* BaCuSb (No. 63): DFT-PBEsol unit cell volume (12 atoms) 336.1 Å³, volume per atom 28.01 Å³
* GeNb2O6 (Cc): r2SCANh unit cell volume 454.3 Å³, number of formula units Z 4, volume per atom 12.62 Å³
* Sr2Sn4Te5S (No. 12): DFT-PBEsol unit cell volume (24 atoms) 757.3 Å³, volume per atom 31.55 Å³
* Co2Be6B (No. 189): DFT (r2SCAN) unit cell volume 74.07 Å³, number of formula units Z 1, volume per atom 8.230 Å³